| Crystal | Symmetry | System | Functional | Remark | Result |
|---|---|---|---|---|---|
| Mn2Rh3Pt4 | C2/m | - | DFT-r2SCAN | - | E above hull 54 meV/atom; crystal binding energy relative to isolated atoms 5.40 eV/atom; electronic density of states at the Fermi level N(E_F) 0.97 per eV per atom; unrenormalized Sommerfeld coefficient γ_0 20.61 mJ/(mol K²); calculated density 15.26 g cm⁻³; formation energy with SOC -0.338 eV/atom |
| CrRh2Pt | P4/mmm | - | DFT-r2SCAN | - | E above hull 1 meV/atom; crystal binding energy relative to isolated atoms 5.25 eV/atom; electronic density of states at the Fermi level N(E_F) 1.00 per eV per atom; unrenormalized Sommerfeld coefficient γ_0 9.48 mJ/(mol K²); calculated density 13.44 g cm⁻³; formation energy with SOC -0.237 eV/atom |
| CaAu2Ga2 | I4/mmm, tetragonal | - | DFT-r2SCAN | - | E above hull 31 meV/atom; crystal binding energy relative to isolated atoms 3.50 eV/atom; electronic density of states at the Fermi level N(E_F) 0.42 per eV per atom; unrenormalized Sommerfeld coefficient γ_0 4.95 mJ/(mol K²); calculated density 9.33 g cm⁻³; formation energy with SOC -0.586 eV/atom |
| glassy Si0.75Al0.25O0.371N1.003 | - | - | r²SCAN+rVV10 | a learned potential made the glass | S_vib at T = 300 K 1.32 k_B per atom; energy of zero-point motion 106 meV/atom |
| Na2LiNiH6 | Fm-3m, cubic | pressure: 9 GPa | PBEsol+DMFT | - | Sommerfeld coefficient 6.01 mJ/(mol K²) |
| AlSi | Pmma, orthorhombic | - | PET-MAD, harmonic, on a structure that the potential relaxed and DFT didn't | - | upper-to-lower edge frequency ratio of the lowest phonon band gap (machine-learning potential, 1 if no gap) 1; vibrational zero-point energy calculated with a machine learning force field 50.4 meV/atom; S_vib (298 K, MLIP) 45.8 J/(mol K) |
| Co2(OH)3Br | C2/m, monoclinic | - | r²SCAN+U | - | heat capacity C_v at 50 K 29.7 J/(mol K); heat capacity C_v at 100 K 68.4 J/(mol K); heat capacity C_v at 200 K 117.9 J/(mol K); heat capacity C_v at 298 K 146.7 J/(mol K); heat capacity C_v at 600 K 181.8 J/(mol K); heat capacity C_v at 1000 K 196.2 J/(mol K) |
| Fe3Al(10-11) surface | P63/mmc, hexagonal | slab thickness = 9.0 Å | PBEsol+DMFT | - | Sommerfeld coefficient 114.52 mJ/(mol K²) |
| GaNb2S4 | Imm2, orthorhombic | - | DFT-r2SCAN | - | E above hull 98 meV/atom; crystal binding energy relative to isolated atoms 5.01 eV/atom; electronic density of states at the Fermi level N(E_F) 0.38 per eV per atom; unrenormalized Sommerfeld coefficient γ_0 6.30 mJ/(mol K²); calculated density 4.39 g cm⁻³ |
| Ag2ZnF8 | P21/c, monoclinic | - | DFT-r2SCAN | - | heat capacity C_v at 50 K 58 J/(mol K); heat capacity C_v at 100 K 125 J/(mol K); heat capacity C_v at 200 K 199 J/(mol K); heat capacity C_v at 298 K 232 J/(mol K); heat capacity C_v at 600 K 262 J/(mol K); heat capacity C_v at 1000 K 270 J/(mol K) |
| TaNbGa2 | Pm, monoclinic | - | PBEsol+DMFT | - | Sommerfeld coefficient 2.164 mJ/(mol K²) |
| Nb6Mo5Pd | Immm, orthorhombic | - | DFT-r2SCAN | - | E above hull 22 meV/atom; crystal binding energy relative to isolated atoms 6.05 eV/atom; electronic density of states at the Fermi level N(E_F) 0.50 per eV per atom; unrenormalized Sommerfeld coefficient γ_0 14.3 mJ/(mol K²); calculated density 9.50 g cm⁻³ |
| Sc3Co5B2 | P4/mbm, tetragonal | - | DFT-r2SCAN | - | E above hull 31 meV/atom; crystal binding energy relative to isolated atoms 5.22 eV/atom; electronic density of states at the Fermi level N(E_F) 0.32 per eV per atom; unrenormalized Sommerfeld coefficient γ_0 7.4 mJ/(mol K²); calculated density 6.32 g cm⁻³ |
| BaB4S7 | Pmn21, orthorhombic | - | DFT-r2SCAN | - | phonon entropy at 50 K 16 J/(mol K); phonon entropy at 100 K 58 J/(mol K); phonon entropy at 200 K 148 J/(mol K); phonon entropy at 298 K 228 J/(mol K); phonon entropy at 600 K 404 J/(mol K); phonon entropy at 1000 K 548 J/(mol K) |
| SiTe2 | R3 | - | r²SCAN+rVV10, harmonic, at constant volume | - | harmonic heat capacity C_V at 298 K (r2SCAN) 69.0 J/(mol K) |
| RhIrZn4Si2 | P-6m2, hexagonal | - | DFT-r2SCAN | - | E above hull 2 meV/atom; crystal binding energy relative to isolated atoms 3.91 eV/atom; electronic density of states at the Fermi level N(E_F) 0.16 per eV per atom; unrenormalized Sommerfeld coefficient γ_0 3.04 mJ/(mol K²); calculated density 8.74 g cm⁻³; formation energy with SOC -0.435 eV/atom |